Computed values

crystal & space group & theory & result \\
\hline
C$_2$H$_{18}$CdN$_2$O$_{12}$S$_2$ & P-1 & r2SCAN+D3(BJ) & volume of the conventional unit cell 326.0 Å³; number of atoms in the cell 37 \\
Ir$_2$MnW & Pmm2 & r2SCAN meta-GGA & volume of the conventional unit cell 57.60 Å³; number of formula units Z 1 \\
Sn & Fm-3m & DFT (PBE) & volume of the conventional unit cell (4 atoms) 112.3 Å³; volume per atom 28.07 Å³ \\
beta-beryllium monoxide & - & Tersoff (force field) & volume of the conventional unit cell (Z = 4) 63.47 Å³; volume per atom 7.934 Å³ \\
Ta$_3$Sr$_2$K$_2$O$_{10}$ & I4/mmm & r2SCAN meta-GGA & volume of the conventional unit cell 458.7 Å³; number of atoms in the cell 34; volume per atom 13.49 Å³ \\
VBaO$_3$ & P4/mbm & HSE06 hybrid DFT & volume of the conventional unit cell (10 atoms) 123.0 Å³ \\
Ag$_3$Pt$_2$Y & Imm2 & HSE06 hybrid DFT & volume of the conventional unit cell (Z = 2) 223.7 Å³ \\
Sn$_5$CdSe$_6$ & Cmm2 & rVV10 & volume of the conventional unit cell (24 atoms) 693.2 Å³; volume per atom 28.88 Å³ \\